Calculated properties

Compound  Symmetry  System  Theory  Isomer shift at Sb nuclei (InSb standard) [mm/s]  Sb quadrupole interaction eQV_zz [mm/s]  Principal EFG component V_zz at the Sb site [×10²¹ V/m²]  EFG asymmetry parameter η at the Sb site
Fr2LiInSb2  Ibam, no. 72  Mössbauer signal from 121Sb nuclei  r2SCAN+rVV10  0.43  9.18  -20.9  0.04